Calculated properties

LaPd in P21/m by r2SCAN -> cell parameter a 3.978 angstrom, b lattice parameter 4.643 angstrom, c lattice constant 5.893 angstrom, ρ_calc 7.948 g/cc, average nearest-neighbor distance 3.058 angstrom, average distance from Pd to its 2 nearest neighbors 3.034 angstrom
Y3Mg2RhIr2Sn in Amm2 by r2SCAN -> resistivity–mean free path product along the worst axis 36.7 ×10⁻¹⁶ Ω m²
TlFeBr3 in Pnma by PBEsol -> computed energy band gap 0.00 eV
SmPtSn in P-62m by r2SCAN -> T_c (μ* = 0.10, no 4f moments) 0.00 K, T_c (μ* = 0.16, no 4f moments) 0.00 K
LaYCo2Ge2C in Cm by r2SCAN -> Ge 4s PDOS per atom integrated over occupied states 1.4, occupied Ge 4s band center relative to the Fermi level -8.96 eV, Ge 4p PDOS per atom integrated over occupied states 3.0, occupied Ge 4p band center relative to the Fermi level -3.00 eV, C 2p PDOS per atom integrated over occupied states 3.2, occupied C 2p band center relative to the Fermi level -4.06 eV
Pd5AgS in P4/mmm by PET-OMat-S (machine-learned potential) -> elastic modulus C44 28.78 GPa, polycrystalline Poisson's ratio ν (Hill average) 0.379, longitudinal wave velocity of the polycrystalline aggregate 4.309 km/s, transverse acoustic velocity v_T in polycrystalline form 1.904 km/s, θ_D from elastic constants 254.8 K
Ca3Th2HfP6 in C2/m by r2SCAN -> Bader partial charge averaged over Ca sites 1.45 e, Bader partial charge averaged over Th sites 2.08 e, Bader partial charge averaged over Hf sites 2.00 e, Bader partial charge averaged over P sites -1.75 e
MgIrGa in I4mm by r2SCAN -> unscreened plasma energy of the conduction electrons 3.22 eV, lowest principal unscreened plasma frequency 2.92 eV, energy of the lowest plasmon mode 17.91 eV, opaque-surface solar absorptance α_sol 53 %, T_lum (film thickness 10 nm) 23 %, width of the energy range where the principal components of Re ε differ in sign 0.00 eV
Y3NiAl5 in P-62m by r2SCAN -> unscreened plasma energy of the conduction electrons 3.04 eV, lowest principal unscreened plasma frequency 2.69 eV, energy of the lowest plasmon mode 14.33 eV, −ε_1/ε_2 at 633 nm 0.02, opaque-surface solar absorptance α_sol 45 %, T_lum (film thickness 10 nm) 23 %
cubic Cs2PtCl6(110)/monoclinic HfS3(001) interface by r2SCAN+rVV10 with HSE06 band edges -> VBO (Cs2PtCl6 relative to HfS3) -1.17 eV, CBO (Cs2PtCl6 relative to HfS3) 0.0510 eV
ZrSnO4 in Cmmm by r2SCAN (remark: no self-trapped carrier was found) -> stabilization energy due to electron self-trapping 0.00 eV
Ba2HoSbO6 in Fm-3m, (100) surface by band alignment in G0W0 (on r2SCAN's bands) (remark: 4f levels left out) -> G0W0 ionization potential of the most stable surface 6.34 eV, surface one-shot GW electron affinity at the most stable facet -0.04 eV